Calculated properties

Calculations on NiCu4ZnAl2 [P4/mmm] with DFT (r2SCAN) yield a bulk modulus of 151 GPa.
Calculations on KMgScTe<sub>3</sub> [P2<sub>1</sub>/m] with r²SCAN+rVV10 yield an electrons per atom (filled shells, Te 5p) of 5.0 and a band centre from the valence band top (filled shells, Te 5p) of -1.95 eV.
Calculations on VCrMnRu [F-43m] with DFT (r2SCAN) yield a volume of 13.5 Å³ per atom.
With r²SCAN + spin-orbit coupling, we obtain for holes in HgBr2 [P-3m1] a Seebeck coefficient at 600 K (doping 1e+18 per cm³) of 787 μV/K, a Seebeck coefficient at 600 K (doping 1e+19 per cm³) of 590 μV/K, a Seebeck coefficient at 600 K (doping 1e+20 per cm³) of 396 μV/K and a Seebeck coefficient at 600 K (doping 1e+21 per cm³) of 223 μV/K.
With r²SCAN+rVV10, we obtain for a film of orthorhombic antimony trisulfide (100) on orthorhombic bismuth sulfide (100) a work of separation of 0.517 J/m², a shortest distance across of 3.26 Å and an interface dipole of 0.00176 eV.
Calculations on electron carriers in BaZn(CO<sub>3</sub>)F<sub>2</sub> [P6<sub>3</sub>/m] with PBEsol on HSE06 bands yield a drift mobility at 300 K of 23 cm²/(V s), a weighted mobility at 300 K of 8.8 cm²/(V s), a diffusion coefficient at 300 K of 0.59 cm²/s, a momentum relaxation time at 300 K of 7.0 fs, an acoustic branches share of resistance to nearest 5 percent of 0.00 and a conductivity mass at 300 K of 0.53 m_e.
With PBEsol+U, we obtain for LiAg<sub>3</sub>Ru<sub>2</sub>O<sub>6</sub> [C2/m] a strongest infrared line of 523 cm-1, a strongest infrared line's intensity of 2423 km/mol, a total infrared intensity of 7764 km/mol and a highest polar longitudinal frequency of 695 cm-1.
With r²SCAN + spin-orbit coupling, we obtain for electrons in InGaS3 [Cmc21] a highest power factor over relaxation time (with a coefficient of at least 100 microvolt per K, 300 K) of 1.9 ×10¹⁰ W/(m K² s) and a highest power factor over relaxation time (with a coefficient of at least 100 microvolt per K, 600 K) of 21 ×10¹⁰ W/(m K² s).
With DFT (r2SCAN), we obtain for FeRhCoSi [F-43m] (-1% uniaxial strain along [001]) a density of states within about 0.2 eV of the Fermi level of 0.632 states/eV per atom, a mean Fermi velocity of 3.623 10⁵ m/s, a spin polarisation near the Fermi level of -50.99 %, a largest spin moment on one atom of 3.259 μB, an energy relative to the unstrained cell of 0.459 meV/atom and a uniaxial stress, positive in tension of -1.372 GPa.
With DFT (r2SCAN), we obtain for Ca<sub>2</sub>AgGa<sub>2</sub> [C2/m] a states at the Fermi level per eV per atom of its element (Ca 3d) of 0.40, a states at the Fermi level per eV per atom of its element (Ag 4d) of 0.063, a states at the Fermi level per eV per atom of its element (Ga 4s) of 0.027 and a states at the Fermi level per eV per atom of its element (Ga 4p) of 0.71.
With GW (G₀W₀@r²SCAN), we obtain for Ge3Te2Se [P3m1] a theoretical least direct gap of 0.88 eV, a quasiparticle weight at valence top of 0.77, a quasiparticle weight at conduction bottom of 0.77, a theoretical band gap with spin-orbit coupling of 0.59 eV and a theoretical least direct gap with spin-orbit coupling of 0.84 eV.
With MACE-MPA-0+D3(BJ) (machine-learned potential), we obtain for InScZnO4 [R3m] a lowest optical phonon at the zone centre (negative if imaginary) of 76.86 cm⁻¹.